Simulation summary

| Crystal | Space group | Case | Method | Remark | Result |
|---|---|---|---|---|---|
| Cu2CdSnSe3S | Cm, #8 | antisite Se on the S sublattice (Se_S), in the growth limit that most favours this defect | r2SCAN with HSE06 band edges | - | energy of formation for net charge 0 with the electron chemical potential at the VBM -0.06 eV |
| Cu2SiS3 | Cmc21, #36 | S self-interstitial (S_i), in the growth limit that most favours this defect | r2SCAN with HSE06 band edges | further charges may be stable | energy of formation for net charge 0 with the electron chemical potential at the VBM 2.97 eV; energy of formation for net charge -1 with the electron chemical potential at the VBM 4.94 eV; energy of formation for net charge -2 with the electron chemical potential at the VBM 6.35 eV |
| Y3IrO6 | R-3, #148 | substitutional C impurity at the O site (C_O), Wyckoff position 18f (0.03, 0.2, 0.89), at the chemical potential limit most favorable to the defect | r2SCAN with HSE06 band edges | - | energy of formation for net charge -2 with the electron chemical potential at the VBM 11.51 eV |
| Ca3Ge2As4 | P21/c, #14 | substitutional C impurity at the As site (C_As), 4e (0.03, 0.69, 0.22), under optimal growth conditions for forming this defect | r2SCAN with HSE06 band edges | - | energy of formation for net charge 0 with the electron chemical potential at the VBM 2.94 eV; energy of formation for net charge -1 with the electron chemical potential at the VBM 2.96 eV |
| La3CuGeS7 | P63, #173 | substitutional N impurity at the S site (N_S), 6c site at fractional coordinates (0.11, 0.59, 0.73), growth optimized for forming this defect | r2SCAN with HSE06 band edges | further charges may be stable | energy of formation for net charge 0 with the electron chemical potential at the VBM 2.98 eV; energy of formation for net charge -1 with the electron chemical potential at the VBM 3.59 eV |
| SrBi2Nb2O9 | Cmc21 | Sr on Bi's site, in the growth that favours it most | r2SCAN with HSE06 band edges | - | energy of formation for net charge -1 with the electron chemical potential at the VBM 2.31 eV |
| Cu2BeSiS4 | I-42m | Cu vacancy, in the growth that favours it most | r2SCAN with HSE06 band edges | - | energy of formation for net charge 0 with the electron chemical potential at the VBM 1.07 eV; energy of formation for net charge -1 with the electron chemical potential at the VBM 1.22 eV |
| RuGa2 | Fddd | Ga vacancy, in the growth that favours it most | r2SCAN with HSE06 band edges | - | energy of formation for net charge 0 with the electron chemical potential at the VBM 1.01 eV; energy of formation for net charge -1 with the electron chemical potential at the VBM 1.01 eV; energy of formation for net charge -2 with the electron chemical potential at the VBM 1.01 eV; energy of formation for net charge -3 with the electron chemical potential at the VBM 1.02 eV |
| Ge₃SeS₂ | P2₁/m | terbium incorporated on the germanium sublattice, crystallographic site 2e at (0.12, 0.25, 0.15), synthesis conditions most favoring the defect | r2SCAN+rVV10 with HSE06 band edges | - | energy of formation for net charge +1 with the electron chemical potential at the VBM 0.69 eV; energy of formation for net charge -1 with the electron chemical potential at the VBM 2.21 eV |
| GeSb4S7 | P21/m, #11 | antisite S on the Sb sublattice (S_Sb), 2e (0.84, 0.25, 0.03), under optimal growth conditions for forming this defect | r2SCAN+rVV10 with HSE06 band edges | - | energy of formation for net charge +1 with the electron chemical potential at the VBM 1.66 eV; energy of formation for net charge 0 with the electron chemical potential at the VBM 2.32 eV; energy of formation for net charge -1 with the electron chemical potential at the VBM 2.76 eV |